Pt3InB [No. 166] | r2SCAN meta-GGA | shear modulus 43.8 GPa | Young's modulus 119 GPa | Poisson ratio 0.36 | density 14.7 g/cm³ | hydrostatic bulk modulus 117 GPa | universal anisotropy index 4.8
Li2CdGeO4 [Pmn21] | r2SCAN meta-GGA | electron Frohlich coupling 1.47 | electron polaron binding 101 meV | electron polaron mass 0.48 m_e | hole Frohlich coupling 4.12 | hole polaron binding 294 meV | mean longitudinal polar phonon 67 meV
TlSbH2Cl8 [No. 2] | r2SCAN+rVV10 | energy above hull 33 meV/atom | cohesive energy 2.58 eV/atom | density 3.23 g/cm³ | formation energy with spin-orbit coupling -0.869 eV/atom
Pt7Zn12 [Pbam] | r2SCAN meta-GGA | elastic constant (C44) 59.8 GPa | elastic constant (C55) 64.1 GPa | elastic constant (C66) 32.5 GPa
La7Rh5 [No. 12] | r2SCAN meta-GGA | density 7.43 g/cm³ | energy above competing phases 19 meV/atom | cohesive energy 5.26 eV/atom | states at Fermi level 0.62 per eV per atom
K2NaRhF6 [Fm-3m] | r2SCAN meta-GGA (remark: has imaginary modes; without LO-TO splitting) | highest zone-center phonon 572 cm⁻¹
Ti2Co3Ge [No. 194] | r2SCAN meta-GGA | colour CIELAB (L*) 81 | colour CIELAB (a*) 0.00 | colour CIELAB (b*) -2 | colour CIELAB (C*) 2
Tl2GdP2S7 [No. 12] | r2SCAN+rVV10 | electrons per atom (filled shells, P 3p) 2.9 | electrons per atom (filled shells, S 3p) 4.5 | band centre from the valence band top (filled shells, S 3p) -2.26 eV
Th5Ge4As [No. 87] | r2SCAN meta-GGA | states at the Fermi level 0.32 per eV per atom
Rb2Pd3S4 [Fddd] | r2SCAN shifted to the HSE06 gap | calculated onset above band gap 0.12 eV | onset of direct absorption at 10 per μm 2.54 eV | direct absorption at 589 nm 0.00 per μm | efficiency of an ideal solar cell 0.5 μm thick by direct absorption 13.2 %
Ba4In2Te2Se5 [No. 127], Sn_In center | r2SCAN+rVV10 with HSE06 band edges | zero phonon line (hole capture at charge 0) 1.43 eV | relaxation energy (hole capture at charge 0) 0.46 eV | mean phonon energy (hole capture at charge 0) 16 meV | lower bound on the Huang Rhys factor (hole capture at charge 0) 28.2 | classical barrier to nonradiative capture (hole capture at charge 0) 0.52 eV | emission peak if radiative (hole capture at charge 0) 0.97 eV
Sc4GaN5 [No. 71], at the lattice parameters of Sc4InN5 | HISS | calculated smallest direct gap 2.470 eV